First-principles data

When SrMnO(BO3) (Pnma) (at 600 K) is calculated with r2SCAN+U, the phonon frequency below which 50% of the heat is carried is 64 cm^-1 and the phonon frequency below which 90% of the heat is carried is 454 cm^-1.

When Al₂Se₂S (Imm2, orthorhombic) (at 300 K) is calculated with r2SCAN+rVV10, the phonon frequency below which 50% of the heat is carried is 60 cm^-1 and the phonon frequency below which 90% of the heat is carried is 119 cm^-1.

When MnRb₂Se₂ (Ibam, orthorhombic) (at 300 K) is calculated with r2SCAN+rVV10, the phonon frequency below which 50% of the heat is carried is 32 cm^-1 and the phonon frequency below which 90% of the heat is carried is 87 cm^-1.

We ran r2SCAN+rVV10 on ordered Cd₀.₅Zn₀.₅Te₀.₂₅Se₀.₇₅ (C2, monoclinic) (at 300 K) and found that its phonon frequency below which 50% of the heat is carried is 28 cm^-1 and its phonon frequency below which 90% of the heat is carried is 79 cm^-1.

When KAuSe2 (P4/mbm) (at 600 K) is calculated with r2SCAN+rVV10, the phonon frequency below which 50% of the heat is carried is 48 cm^-1 and the phonon frequency below which 90% of the heat is carried is 82 cm^-1.

When ZnS2O7 (P-1) (at 300 K) is calculated with r²SCAN, the phonon frequency below which 50% of the heat is carried is 50 cm^-1.

We ran r²SCAN on Y3AgSiS7 (P63) (at 300 K) and found that its phonon frequency below which 50% of the heat is carried is 50 cm^-1 and its phonon frequency below which 90% of the heat is carried is 110 cm^-1.

When BiLaK₂Te₄ (P2/m, monoclinic) (at 300 K) is calculated with r2SCAN+rVV10, the phonon frequency below which 50% of the heat is carried is 34 cm^-1 and the phonon frequency below which 90% of the heat is carried is 93 cm^-1.

When CdVO3 (Pnma) (at 300 K) is calculated with r2SCAN+U, the phonon frequency below which 50% of the heat is carried is 50 cm^-1 and the phonon frequency below which 90% of the heat is carried is 357 cm^-1.

We ran r²SCAN on Ti7NbN8 (Fm-3m) (at 600 K) and found that its phonon frequency below which 50% of the heat is carried is 110 cm^-1 and its phonon frequency below which 90% of the heat is carried is 198 cm^-1.

We ran r²SCAN on shandite-type SnInCo₃S₂ (at 600 K) and found that its phonon frequency below which 50% of the heat is carried is 87 cm^-1 and its phonon frequency below which 90% of the heat is carried is 232 cm^-1.

When ordered Sr₀.₇₅Ca₀.₂₅Se (Cmmm, orthorhombic) (at 600 K) is calculated with r2SCAN+rVV10, the phonon frequency below which 50% of the heat is carried is 59 cm^-1 and the phonon frequency below which 90% of the heat is carried is 112 cm^-1.

We ran r²SCAN on Zn₃As₂O₆ (Pbam, orthorhombic) (at 300 K) and found that its phonon frequency below which 50% of the heat is carried is 33 cm^-1 and its phonon frequency below which 90% of the heat is carried is 91 cm^-1.

We ran r²SCAN on ordered Ba₀.₅Sr₀.₅Ga₂O₄ (Imm2, orthorhombic) (at 600 K) and found that its phonon frequency below which 50% of the heat is carried is 46 cm^-1 and its phonon frequency below which 90% of the heat is carried is 252 cm^-1.

We ran r2SCAN+rVV10 on mixed-valence perovskite AuCsCl₃ (at 300 K) and found that its phonon frequency below which 50% of the heat is carried is 31 cm^-1 and its phonon frequency below which 90% of the heat is carried is 90 cm^-1.

We ran r²SCAN on Ca₄As₂S (I-42d, tetragonal) (at 600 K) and found that its phonon frequency below which 50% of the heat is carried is 63 cm^-1 and its phonon frequency below which 90% of the heat is carried is 182 cm^-1.

We ran r²SCAN on CoGe (Pnma, orthorhombic) (at 300 K) and found that its phonon frequency below which 50% of the heat is carried is 97 cm^-1 and its phonon frequency below which 90% of the heat is carried is 211 cm^-1.

When Al2(SeO4)3 (R-3) (at 600 K) is calculated with r²SCAN, the phonon frequency below which 50% of the heat is carried is 54 cm^-1 and the phonon frequency below which 90% of the heat is carried is 315 cm^-1.

We ran r²SCAN on NiAs-type SnCu (P6₃/mmc, hexagonal) (at 300 K) and found that its phonon frequency below which 50% of the heat is carried is 50 cm^-1 and its phonon frequency below which 90% of the heat is carried is 142 cm^-1.

When HoLiO₂ (P2₁/c, monoclinic) (at 600 K) is calculated with r²SCAN, the phonon frequency below which 50% of the heat is carried is 57 cm^-1 and the phonon frequency below which 90% of the heat is carried is 241 cm^-1.

When Au₃Y₃Sb₄ (I-43d, cubic) (at 600 K) is calculated with r²SCAN, the phonon frequency below which 50% of the heat is carried is 26 cm^-1 and the phonon frequency below which 90% of the heat is carried is 62 cm^-1.

When Al₂PbO₄ (Ama2, orthorhombic) (at 300 K) is calculated with r²SCAN, the phonon frequency below which 50% of the heat is carried is 124 cm^-1 and the phonon frequency below which 90% of the heat is carried is 448 cm^-1.

When defect chalcopyrite Ga₂MnSe₄ (at 600 K) is calculated with r²SCAN, the phonon frequency below which 50% of the heat is carried is 36 cm^-1 and the phonon frequency below which 90% of the heat is carried is 74 cm^-1.

When ordered ZnGe₀.₅Si₀.₅As₂ (I-42m, tetragonal) (at 300 K) is calculated with r²SCAN, the phonon frequency below which 50% of the heat is carried is 50 cm^-1 and the phonon frequency below which 90% of the heat is carried is 107 cm^-1.

We ran r2SCAN+U on TiTaV2O6 (P1) (at 600 K) and found that its phonon frequency below which 50% of the heat is carried is 64 cm^-1 and its phonon frequency below which 90% of the heat is carried is 189 cm^-1.

We ran r²SCAN on V₃GaCoSe₈ (R3m, rhombohedral) (at 600 K) and found that its phonon frequency below which 50% of the heat is carried is 43 cm^-1 and its phonon frequency below which 90% of the heat is carried is 71 cm^-1.

When RbNa7Co2O6 (C2/m) (at 300 K) is calculated with r2SCAN+U, the phonon frequency below which 50% of the heat is carried is 83 cm^-1 and the phonon frequency below which 90% of the heat is carried is 287 cm^-1.

We ran r2SCAN+U on LaCoSeO6 (P312) (at 600 K) and found that its phonon frequency below which 50% of the heat is carried is 86 cm^-1 and its phonon frequency below which 90% of the heat is carried is 350 cm^-1.

When Sr4CoNbO8 (Cmmm) (at 600 K) is calculated with r2SCAN+U, the phonon frequency below which 50% of the heat is carried is 70 cm^-1 and the phonon frequency below which 90% of the heat is carried is 365 cm^-1.

When YAG (Y3Al5O12) (Ia-3d) (at 300 K) is calculated with r²SCAN, the phonon frequency below which 50% of the heat is carried is 66 cm^-1 and the phonon frequency below which 90% of the heat is carried is 168 cm^-1.

We ran r2SCAN+rVV10 on Mg4Te3S (Pmn21) (at 300 K) and found that its phonon frequency below which 50% of the heat is carried is 33 cm^-1 and its phonon frequency below which 90% of the heat is carried is 65 cm^-1.

We ran r2SCAN+U on In2CrVO6 (R3) (at 600 K) and found that its phonon frequency below which 50% of the heat is carried is 67 cm^-1 and its phonon frequency below which 90% of the heat is carried is 211 cm^-1.